Calculated properties

At the PET-OMAD-S (machine-learned potential) level, Cs3AuSeS in No. 161 shows an E_f of -0.97 eV per atom.
At the DFT-HSE06 level, Zn7HgSe7Te in No. 156 (uniaxially strained by +2% along [0001], zero transverse strain) shows a calculated band-gap energy of 0.95 eV.
At the DFT-HSE06 level, RhF3 in C2/c shows a calculated minimum direct energy gap of 2.46 eV and a calculated electronic band gap E_g with SOC included of 2.34 eV.
At the DFT-r2SCAN level, Cu2HgGeS2Te2 in Fmm2 (-1.6% biaxial strain in the (010) plane) (remark: without LO-TO splitting) shows a highest-frequency Γ mode without LO–TO splitting of 331 cm^-1.
According to SOGGA, the magnesium zirconium copper germanide Mg2ZrCu4Ge in No. 123 has a mean atomic volume of 15.0 A^3/atom.
At the r²SCAN with HSE06 band edges level, a WB2/GaN (10-10) Schottky junction (remark: this method failed its lab check) shows an n-type Schottky barrier of 0.57 eV and a p-type Schottky barrier of 2.58 eV.
At the DFT-r2SCAN level, the barium lead oxide BaPbO2 in No. 14 shows a total magnetic moment per atom of 0.00 μB/atom.
According to r²SCAN+rVV10, aluminium thiophosphate (AlPS4) in No. 14 has a K/μ of 1.86, a longitudinal sound velocity of 3.59 km/s, a shear wave velocity of 2.01 km/s, an average speed of sound of 2.23 km/s, a Debye temperature T_D of 234 K and a κ_L,min of 0.52 W/mK.
According to r²SCAN+rVV10, amorphous Se0.6Sb0.23Ga0.17 (remark: a learned potential made the glass) has an average BEC of Ga of 2.57 e, an average BEC of Sb of 3.11 e and an average BEC of Se of -1.93 e.
At the revTPSS level, the Pd-Ag-Zn-Al compound Pd3Ag3Zn2Al4 in No. 164 shows a mean atomic volume of 14.7 A^3/atom.
At the MACE-MPA-0+D3(BJ) (machine-learned potential) level, InGaO3 in Cmc21 (+0.75% uniaxial strain along [100]) (remark: without LO-TO splitting) shows a highest-frequency Γ mode without LO–TO splitting of 665 cm^-1.
At the r²SCAN+rVV10 level, CeAgH2Br8 in No. 2 shows a separation of the two highest valence bands in the VBM spin channel of 0.01 eV.
At the DFT-HSE06 level, the Ti-Ir-Cu compound TiIrCu4 in No. 216 (+2.4% biaxial strain in (001), no Poisson relaxation) shows a D(E) averaged from about 0.2 eV below to about 0.2 eV above E_F of 0.670 states/eV per atom, a strain-induced change in total energy of 17.92 meV atom⁻¹ and an average in-plane stress (tensile positive) of 8.833 GPa.
According to r²SCAN+rVV10, BaTeS3 in No. 33 has a CBM effective mass of 0.59 mₑ.
At the DFT-r2SCAN level, CuAlSeS in No. 24 (600 K) shows a κ_ph ∥ a of 2.4 W/mK, a κ_lat (b axis) of 2.3 W/mK and a κ_L along c of 2.4 W/mK.
According to DFT-r2SCAN, Au6InAl3 in P21/m has a shortest Au–Al bond length of 2.51 Å and a shortest Au–In bond length of 2.88 Å.
According to DFT-HSE06, PbCrTeO6 in C2 has a calculated band-gap energy of 1.82 eV.
At the DFT-r2SCAN level, the barium nickel carbide Ba2NiC2 in No. 164 shows a Fermi-level density of states of 0.46 per eV per atom.
At the DFT-r2SCAN level, the strontium manganese nickel arsenide Sr2MnNi3As4 in No. 115 shows a shear modulus of elasticity of 49.6 GPa, a Young's modulus (Y) of 125 GPa, a lateral contraction ratio ν of 0.26, a density of 6.54 g/cc, a modulus of hydrostatic compression of 87.9 GPa and an elastic anisotropy index Aᵁ of 0.23.
According to r²SCAN+U and HSE06, manganese(II) tetraborate (MnB4O7) in No. 63 has a static ε_r of 8.2.
At the DFT-r2SCAN level, the rubidium osmium iridium phosphide RbOsIrP2 in No. 119 shows an unscreened free-carrier plasma energy ħω_p of 2.91 eV, a lowest unscreened intraband plasma energy over electric-field directions of 0.78 eV, a lowest-energy plasmon of 0.89 eV, a width Δ(ħω) of the transparency band above the plasmon of 0.00 eV, a solar absorptivity of the opaque material of 63 % and a fraction of daylight transmitted by a 10-nm-thick film of 35 %.
At the r²SCAN+rVV10 level, the potassium thallium magnesium bromide KTlMgBr4 in No. 11 shows an effective mass m_n* for electrons 7° away from [10−1] of 0.60 mₑ, an electron mass parallel to the b-axis of 0.71 mₑ and an effective mass m_n* for electrons 4° away from [101] of 0.94 mₑ.
According to DFT-r2SCAN, a (10-10) slab of Y-Pt-Sn compound YPt2Sn in No. 194 (7.8 Å slab) has a surface formation energy of 1.70 J/m2.
According to DFT-r2SCAN, a dilute C solute on N's site in Ti2AlN in P63/mmc (remark: with a chemical potential of -3.98 eV for the replaced atom) has a ΔH_sol (elemental solute reference) of -2.14 eV.